## RuCu4Ni4 in No. 139
PBEsol+DMFT results
γel: 80.469 mJ/(mol K²)

## La2Se3 in Pnma
r2SCAN+rVV10 results
heat capacity at constant volume (50 K): 52.0 J/(mol K)
heat capacity at constant volume (100 K): 96.0 J/(mol K)
heat capacity at constant volume (200 K): 116.5 J/(mol K)
heat capacity at constant volume (298 K): 121.0 J/(mol K)
heat capacity at constant volume (600 K): 123.5 J/(mol K)
heat capacity at constant volume (1000 K): 124.5 J/(mol K)
experiment: La2Se3 (I-43d): heat capacity 30.013 cal/(mol K) (298 K)

## TiNb3C2As2 in No. 156
r2SCAN meta-GGA results
E_coh: 6.46 eV per atom
DOS at the Fermi level: 0.26 per eV per atom
γ_bare: 4.88 mJ/(mol K²)
crystallographic density Dx: 7.38 g/cc

## La2TaN3 in No. 15
r2SCAN meta-GGA results
energy above hull (E_hull): 9 meV/atom
E_coh: 6.54 eV per atom
DOS at the Fermi level: 0.15 per eV per atom
γ_bare: 2.16 mJ/(mol K²)
crystallographic density Dx: 8.35 g/cc
E_form (SOC): -1.512 eV per atom

## Mg4Zn3 in No. 139
r2SCAN meta-GGA results
energy above hull (E_hull): 82 meV/atom
E_coh: 1.63 eV per atom
DOS at the Fermi level: 0.30 per eV per atom
γ_bare: 5.04 mJ/(mol K²)
crystallographic density Dx: 3.78 g/cc

## Zr6O11 in No. 25
r2SCAN meta-GGA results
lattice vibrational entropy at 50 K: 22 J/(mol K)
lattice vibrational entropy at 100 K: 83 J/(mol K)
lattice vibrational entropy at 200 K: 218 J/(mol K)
lattice vibrational entropy at 298 K: 335 J/(mol K)
lattice vibrational entropy at 600 K: 590 J/(mol K)
lattice vibrational entropy at 1000 K: 796 J/(mol K)

## La2Pd6Ga in No. 166
r2SCAN meta-GGA results
energy above hull (E_hull): 0.0 meV/atom
E_coh: 4.79 eV per atom
DOS at the Fermi level: 0.35 per eV per atom
γ_bare: 7.38 mJ/(mol K²)
crystallographic density Dx: 9.53 g/cc

## SrCu4Sn2 in No. 140
r2SCAN meta-GGA results
lattice vibrational entropy at 50 K: 37.1 J/(mol K)
lattice vibrational entropy at 100 K: 109.2 J/(mol K)
lattice vibrational entropy at 200 K: 212.8 J/(mol K)
lattice vibrational entropy at 298 K: 278.6 J/(mol K)
lattice vibrational entropy at 600 K: 398.3 J/(mol K)
lattice vibrational entropy at 1000 K: 487.2 J/(mol K)